formula	space group	theory	volume of the conventional unit cell (Z = 2) [Å³]	volume per atom [Å³]
monoclinic Cu₅S₂Cl₃	C2	DFT (r2SCAN)	376.2	18.81